CuPdAs (F-43m) | DFT-HSE06 | volume of the conventional unit cell (12 atoms): 194.4 Å³
Rh5Fe (P4/mmm) | PET-OMat-S (machine-learned potential) (remark: not the ground state) | unit cell volume: 81.87 Å³ | number of formula units Z: 1
Sm-type Li | DFT-r2SCAN | unit cell volume (hexagonal axes, 9 atoms): 188.8 Å³
ordered GeS0.2Se0.4Te0.4 (I4mm) | rev-vdW-DF2 | cell volume: 488.1 Å³ | number of atoms in the cell: 20